Simulation summary

We ran r2SCAN meta-GGA on YbMg2 in P63/mmc and found that its net moment per formula unit is 0.00 μB.
We ran r2SCAN meta-GGA on orthorhombic Ag14AlSn in Amm2 and found that its total magnetic moment is 0.00 μB/formula unit.
When tetragonal Sc2Si2N4Se in P4/n is calculated with r²SCAN+rVV10, the total magnetic moment per formula unit is 0.00 μB.
When orthorhombic Sc2Co3Si5 in Ibam is calculated with r2SCAN meta-GGA (remark: the magnetic order is undecided), the total magnetic moment per formula unit is 0.43 μB.